* IrI4 (C2/m): r2SCAN+rVV10 unit-cell volume (20 atoms) 875.8 Å³
* TiSiO4 (F-43m): AM05 unit-cell volume (Z = 4) 498.2 Å³
* CdMgSe2 (R3m): PET-OMAD-S (machine-learned potential) unit-cell volume (hexagonal axes) 325.8 Å³, number of formula units Z 3
* GaAl4N2P3 (I-4m2): r²SCAN unit-cell volume 314.4 Å³, number of formula units Z 2